Calculated properties

Rb$_2$Sn$_2$O$_3$ in R$\bar{3}$m, No. 166, wavelength: 580, thickness: 600, diameter: 10, bias: 0.5, gap: HSE06, bands: semilocal by HSE06, with r2SCAN's spin-orbit correction -> calculated photodiode band gap 1.55 eV